## Hf3 O8 Zr1 in Pm, #6
PBEsol results
conventional cell volume: 116.9 Å³
number of atoms in the cell: 12
volume per atom: 9.738 Å³

## B5 In2 P7 in R3m, #160
PET-OMAD-S (machine-learned potential) results
volume of the conventional unit cell (hexagonal axes): 616.8 Å³
number of formula units Z: 3
volume per atom: 14.69 Å³